First-principles data

Q: What does HSE06 give for RaWS4 (#125)?
A: The calculated band gap is 1.98 eV.

When unstrained BaGe2 (orthorhombic, Pnma) is measured, the band gap is 1.0 eV.
Task: estimate the HSEsol result for BaGe2 (#166) (cell parameters taken from SrGe2).
Answer: calculated band gap 0.00 eV

Q: What does r2SCAN + SOC give for electrons as charge carriers in NaCuTe (#129)?
A: The thermopower at 900 K for a doping level of 1e+18 cm⁻³ is -438 uV/K, the thermopower at 900 K for a doping level of 1e+19 cm⁻³ is -261 uV/K and the thermopower at 900 K for a doping level of 1e+20 cm⁻³ is -178 uV/K.

Q: What does r2SCAN give for BaSrY4O8 (#26)?
A: The electron polaron coupling constant α is 2.75, the conduction-band polaron binding energy is 178 meV, the m*_pol (electron) is 1.4 mₑ and the average LO phonon energy is 63 meV.

Q: What does r2SCAN give for high-temperature La2WO6?
A: The maximum squared thickness-shear coupling factor is 0.6 %, the maximum effective transverse piezoelectric stress constant of a clamped thin film is 0.51 C/m2 and the energy-harvesting figure of merit FOM_max is 1.2 GPa.

Task: estimate the PBEsol result for AgCu2PO4 (I-42m) (remark: without LO-TO splitting).
Answer: highest Γ-point phonon frequency 932 1/cm

Task: estimate the r2SCAN result for Cs2Pb2Po(CO3)F2 (#156).
Answer: E_form -1.78 eV/atom

Task: estimate the r2SCAN result for Sc4CO3 (#221).
Answer: bare conduction-electron plasma energy E_p 5.03 eV, first (lowest) plasmon energy 2.20 eV, transparency bandwidth above the plasmon resonance 0.00 eV, localised surface plasmon Q factor (−ε_1/ε_2) for 633 nm light 1.4, solar absorptance at zero transmittance 42 % and visible light transmittance of a 10 nm film 76 %

Task: estimate the r2SCAN with HSE06 band edges result for substitutional F on the Se site (F_Se) in stannite-type CuZn2InSe4 (at the defect's most favorable μ limit).
Answer: formation energy at the VBM for charge state +1 0.63 eV, formation energy at the VBM for charge state 0 1.88 eV and formation energy at the VBM for charge state -1 2.89 eV

Task: estimate the optB86b-vdW result for C18H8B2N4O4 (#2) (at p = 2 GPa) (remark: doubtful).
Answer: directional harmonic mean hole mass ⟨1/m_h*⟩⁻¹ 0.927 mₑ

Task: estimate the r2SCAN+rVV10 result for FePtSb6 (#12).
Answer: stiffness coefficient c44 55.7 GPa, stiffness coefficient c55 79.2 GPa, stiffness coefficient c66 55.1 GPa, stiffness coefficient c15 -6.1 GPa, stiffness coefficient c25 0.4 GPa and stiffness coefficient c35 7.0 GPa

Task: estimate the HSE06 result for substitutional F on the O site (F_O) in AgCuGa2O4 (#187) (Wyckoff position 2g (0, 0, 0.18)).
Answer: trap level E_t − E_v (+1/0) 1.58 eV and trap depth E_c − E_t (+1/0) 0.06 eV

Task: estimate the r2SCAN result for defect chalcopyrite HgAl2Se4 (T = 300 K).
Answer: 100 × F_cubic/F_harmonic at classical thermal displacements 19, four-phonon share of heat-carrying phonon scattering in per cent 15 and percent of lattice heat conduction due to interband phonon tunneling 3

Task: estimate the r2SCAN result for Na2Ca2OsO6 (#12).
Answer: magnetic moment per atom 0.00 μB per atom

Q: What does r2SCAN+rVV10 give for BaAgBi (#194)?
A: The thermal pressure coefficient along the a axis at room temperature is 2.1 MPa/K, the thermal pressure coefficient along the b axis at room temperature is 2.1 MPa/K and the thermal pressure coefficient along the c axis at room temperature is 1.3 MPa/K.

Q: What does r2SCAN give for Sc4Np4O11 (#6)?
A: The energy above the hull (EAH) is 48 meV atom⁻¹, the cohesion energy is 6.92 eV/atom, the ρ is 8.38 g/cm3 and the formation energy E_f calculated with spin–orbit coupling (SOC) is -3.460 eV/atom.

Q: What does r2SCAN give for CuIrIn4 (#123)?
A: The atomic volume is 21.1 Å3/atom.

Q: What does r2SCAN give for CuInZrS3 (#11)?
A: The calculated band gap is 0.67 eV.

Q: What does r2SCAN + SOC give for Rb2TlCl3 (#71)?
A: The magnitude of the valence-band spin splitting is 0.00 meV, the valence-band spin-splitting constant is 0.00 eV Å, the conduction-band spin splitting is 0.00 meV and the conduction-band spin-splitting coefficient α is 0.00 eV Å.

In experiments on CaMgSi2O6 (C2/c), the formation enthalpy is -3206.2 kJ/mol (diopside, 298 K).
Task: estimate the HSEsol result for diopside (CaMgSi2O6) (C2/c).
Answer: E_form -3.13 eV/atom

Q: What does r2SCAN give for NiRh4Ga3 (#166)?
A: The ε_1 at 633 nm is 2.8 and the ε″(633 nm) is 23.

Q: What does HSE06 give for Ti3RhZn2 (#99)?
A: The calculated band gap is 0.00 eV.

Task: estimate the LDA result for Ga2S2Se (Cc) (-2% biaxial strain in the (001) plane).
Answer: elastic strain energy 5.316 meV atom⁻¹ and mean in-plane stress (negative in compression) -1.975 GPa

Q: What does Stillinger-Weber (force field) give for CdHg5Te6 (#157)?
A: The v_t (polycrystal) is 1.407 km/s and the elastic-constant Debye temperature T_D is 145.6 K.

Task: estimate the r2SCAN result for Sc3MgO (Cm).
Answer: mean Bader atomic volume of scandium 18.6 Å³, mean Bader atomic volume of magnesium 22.0 Å³ and mean Bader atomic volume of oxygen 13.0 Å³

Q: What does r2SCAN give for TiCoPtZn (#216)?
A: The atomic volume is 13.8 Å3/atom.

Q: What does r2SCAN+rVV10 shifted to the HSE06 gap give for PaSbSe4 (#12)?
A: The n (λ = 589 nm, E nearly ⊥ bc) is 2.94, the refractive index along the b axis at 589 nm is 3.84 and the RI at 589 nm (5° from the c axis) is 4.01.

Q: What does r2SCAN+rVV10 give for MoCu4 (I4/m)?
A: The calculated band gap is 0.00 eV.

Q: What does r2SCAN give for Tm2O2Se (P-3m1)?
A: The Tm 5d PDOS per atom integrated over occupied states is 1.3, the barycentre of the filled part of the Tm 5d band referenced to the valence band edge E_v is -3.71 eV, the O 2p PDOS per atom integrated over occupied states is 4.9, the barycentre of the filled part of the O 2p band referenced to the valence band edge E_v is -3.75 eV, the Se 4p PDOS per atom integrated over occupied states is 4.7 and the barycentre of the filled part of the Se 4p band referenced to the valence band edge E_v is -2.04 eV.

Q: What does r2SCAN give for Ce2ZrS5 (#62)?
A: The opposite-spin valence band edge below the VBM is 0.88 eV and the E_CBM(opposite spin) − E_CBM is 0.22 eV.

Task: estimate the r2SCAN+rVV10 result for RaZnS2 (#63).
Answer: electric field gradient (EFG) V_zz at radium nuclei -5.90 ×10²¹ V/m², Ra quadrupolar asymmetry parameter η_Q 0.80, electric field gradient (EFG) V_zz at zinc nuclei -1.80 ×10²¹ V/m², Zn quadrupolar asymmetry parameter η_Q 0.61, magnitude of C_Q(Zn) 5.32 MHz and highest zero-field quadrupole resonance frequency of the Zn nuclei 1.50 MHz

Q: What does r2SCAN+rVV10 give for Ba5OS4 (#79)?
A: The rms atomic displacement of barium per Cartesian direction at 298 K is 0.110 Å, the rms atomic displacement of oxygen per Cartesian direction at 298 K is 0.151 Å and the rms atomic displacement of sulfur per Cartesian direction at 298 K is 0.107 Å.